MnCu5 in C2/m was studied in r2SCAN, where its logarithmic derivative of the magnetic moment with respect to volume equals 0.37 and its bulk modulus equals 144 GPa.
MoCrP in P-62m was studied in r2SCAN, where its logarithmic derivative of the magnetic moment with respect to volume equals 2.62 and its bulk modulus equals 207 GPa.
Within r²SCAN+U, BaNdCo2O5 in P4/mmm (remark: 4f moments left out) is found to have a logarithmic derivative of the magnetic moment with respect to volume of 0.43.
Within r²SCAN+U, ZnCoAl4O8 in F-43m is found to have a logarithmic derivative of the magnetic moment with respect to volume of 0.03 and a bulk modulus of 212 GPa.
Within r2SCAN, Mn2Pd4AlSn in R-3m is found to have a logarithmic derivative of the magnetic moment with respect to volume of 0.26 and a bulk modulus of 146 GPa.
Ti2FeRh in P4/mmm was studied in r2SCAN, where its logarithmic derivative of the magnetic moment with respect to volume equals 3.04 and its bulk modulus equals 174 GPa.
Within r2SCAN, ZrTiMn2 in P4/mmm is found to have a logarithmic derivative of the magnetic moment with respect to volume of 1.03 and a bulk modulus of 74.8 GPa.
Zr2Ni2Rh4B in I4/mmm was studied in r2SCAN, where its logarithmic derivative of the magnetic moment with respect to volume equals 3.07 and its bulk modulus equals 221 GPa.
Within r2SCAN, TiCo2Ga5 in I4/mmm is found to have a logarithmic derivative of the magnetic moment with respect to volume of 5.30 and a bulk modulus of 133 GPa.
V5Sb in Cmmm was studied in r2SCAN, where its logarithmic derivative of the magnetic moment with respect to volume equals 13.8 and its bulk modulus equals 146 GPa.
MgTiCoRh in F-43m was studied in r2SCAN, where its logarithmic derivative of the magnetic moment with respect to volume equals 4.97 and its bulk modulus equals 138 GPa.
Ba2TiIrO6 in Fm-3m was studied in r2SCAN, where its logarithmic derivative of the magnetic moment with respect to volume equals 0.28 and its bulk modulus equals 187 GPa.
ScFe2Ge2 in I4/mmm was studied in r2SCAN, where its logarithmic derivative of the magnetic moment with respect to volume equals 0.63 and its bulk modulus equals 119 GPa.